berlinite (aluminum phosphate), at T = 300 K by DFT (r2SCAN) -> cubic forces at classical thermal displacements percent of harmonic 13
MnCoPtZn (F$\bar{4}$3m) by DFT (r2SCAN) -> permittivity at 633 nm (ε1) 3.3, permittivity at 633 nm (ε2) 23
HZO (Pc), substitutional Ta on the Hf site next to an O-site vacancy, ordered alloy structure by PBE0 (remark: some electrons of Ta_Hf–v_O(-5) may be the host's own; Ta_Hf–v_O(-5) may not be converged) -> metastable transition level above valence band (-4/-5) 5.89 eV
tetragonal FeMgO10Si4 (No. 130) by r²SCAN+U -> mean electron effective mass 40.00 m_e
Li(O$_2$)$_4$ (P2/m) by r²SCAN+rVV10 -> field gradient Vzz (Li) -0.12 ×10²¹ V/m², field gradient's asymmetry (Li) 0.57, quadrupole coupling size (Li) 0.114 MHz, highest NQR line (Li) 0.060 MHz
NbMo$_3$Pd$_8$ (C2/m) by DFT-PBEsol -> formation energy -0.23 eV/atom
Rb$_2$KPu$_3$O$_{12}$ (R$\bar{3}$m) by r²SCAN+U -> magnetisation 0.037 T
AgPb$_4$O$_4$Cl (P4/n), at T = 300 K by r²SCAN+rVV10 -> median speed (heat carriers along the worst direction) 0.94 km/s, median lifetime (heat carriers along the worst direction) 30 ps
Ca$_2$LaInO (P4/mmm) by DFT (r2SCAN) -> colour CIELAB (L*) 73, colour CIELAB (a*) -1, colour CIELAB (b*) 0.00, colour CIELAB (C*) 1
Y$_2$Ni$_4$Ge$_3$Sb (P$\bar{4}$m2) by DFT (r2SCAN) -> mean Bader charge (Y) 1.75 e, mean Bader charge (Ni) -0.52 e, mean Bader charge (Ge) -0.43 e, mean Bader charge (Sb) -0.12 e
PrOs4B4 (P42/n), (110) surface, ending in half a plane of Pr over B by DFT (r2SCAN) -> tensile surface stress averaged over directions 0.5 N/m
Cs3YTh2Te6 (C2/m) by r²SCAN+rVV10 -> states at Fermi level with spin-orbit coupling 0.52 per eV per atom
FrK$_3$Se$_2$ (Pmc2$_1$) by r²SCAN+rVV10 -> energy above hull 17 meV/atom, density 3.81 g/cm³, formation energy with spin-orbit coupling -1.280 eV/atom
K$_7$TaAs$_4$ (Pmn2$_1$) by r²SCAN+rVV10 and r²SCAN -> largest shear thickness coupling k2 3.8 %, largest clamped film e31f 0.26 C/m², largest harvesting figure 0.7 GPa
monoclinic TaSb$_2$(10$\bar{1}$)/cubic GaP(100) junction by r²SCAN+rVV10 -> shortest distance across 2.44 Å, interface dipole -0.99 eV
Cs$_4$CaBr$_6$ (R$\bar{3}$c) by hybrid DFT (HSE06) -> calculated least direct gap 5.55 eV
Cs$_2$LiInP$_2$ (Ibam) by r²SCAN+rVV10 -> nearest neighbours (In–P) 2.62 Å, nearest neighbours (Li–P) 2.74 Å, nearest neighbours (Cs–P) 3.53 Å
Rb2TlAsF6 (R3) by r²SCAN shifted to the HSE06 gap -> onset of direct absorption at 1 per μm 5.60 eV, calculated onset above band gap 0.34 eV, onset of direct absorption at 10 per μm 5.71 eV, direct absorption at 589 nm 0.00 per μm, efficiency of an ideal solar cell 0.5 μm thick by direct absorption 0.0 %
La$_2$NiGa (P2$_1$/m) by DFT (r2SCAN) -> absorption of a small sphere in water (400 to 700 nm) 16 μm²/μm³, absorption of a small sphere in water (700 to 1350 nm) 5.7 μm²/μm³
Rb$_2$K$_3$AuO$_2$Te (Pmm2) by hybrid DFT (HSE06) -> calculated band gap 2.42 eV
Bi$_4$AuMo$_2$ReO$_{16}$ (P1), (100) facet, on: cation by DFT (r2SCAN) -> adsorption energy of H2O on a metal or metalloid ion -1.77 eV, adsorption energy of NH3 on a metal or metalloid ion -2.37 eV, adsorption energy of H2O on a metal or metalloid ion less that of NH3 0.60 eV
KBaMoF6 (P-31c) by hybrid DFT (HSE06) -> calculated least direct gap 4.38 eV
thortveitite-type Ca2As2O7 (C2/m), (010) surface, ending in Ca over 2 O, from the bulk band edges by DFT (r2SCAN) -> surface ionization energy 6.25 eV
Ge2SeS (Pmc21) by rev-vdW-DF2 -> exfoliation energy 31.0 meV/Å²
LaPtAlSi$_2$ (I4mm) by DFT (r2SCAN) -> unscreened plasma energy of free electrons 4.78 eV, least unscreened plasma energy over polarisations 3.82 eV, lowest plasmon 15.43 eV, sunlight absorbed by an opaque piece 43 %, daylight through a 10 nm film 22 %, width of hyperbolic range 0.00 eV
galena (lead sulfide) (Fm$\bar{3}$m) by PBE0 -> isotropic shear modulus 33.2 GPa, isotropic Young's modulus 83.7 GPa, isotropic Poisson's ratio 0.262, elastic constant C11 138 GPa, elastic constant C12 18.7 GPa, elastic constant C13 18.7 GPa; vs experiment: shear modulus = 32.6 GPa (galena), Young's modulus = 68.95 GPa (polycrystal, PECS sintered, resonant ultrasound spectroscopy), Poisson's ratio = 0.27 (polycrystal), C11 = 127 GPa (rock salt, 300 K), C12 = 29.8 GPa (cubic)
MgAl$_2$Se$_4$ (I$\bar{4}$), neutral interstitial Se, 56-atom supercell by HISS -> calculated widest gap near the Fermi level 3.645 eV, calculated gap between filled and empty levels 3.645 eV
cubic OsSi(110)/cubic AlP(110) junction by r²SCAN+rVV10 -> work of separation 2.12 J/m², shortest distance across 2.16 Å, interface dipole 0.85 eV
Ba$_2$Pr$_2$Co$_4$O$_{11}$ (P2/m) by r²SCAN+U -> nearest neighbours (Co–O) 1.81 Å, nearest neighbours (Pr–O) 2.55 Å, nearest neighbours (Ba–O) 2.78 Å
LiLa$_2$PtO$_6$ (P2$_1$/c) by DFT (r2SCAN) -> states at the Fermi level 0.35 per eV per atom
GdCuAl3 (I4mm) by DFT (r2SCAN) -> resistivity times mean free path along worst axis 25.2 ×10⁻¹⁶ Ω m²
Sr$_2$MgAg$_4$Sn$_3$ (P$\bar{4}$m2) by DFT (r2SCAN) -> absorption of a small sphere in water (400 to 700 nm) 24 μm²/μm³, absorption of a small sphere in water (700 to 1350 nm) 7.0 μm²/μm³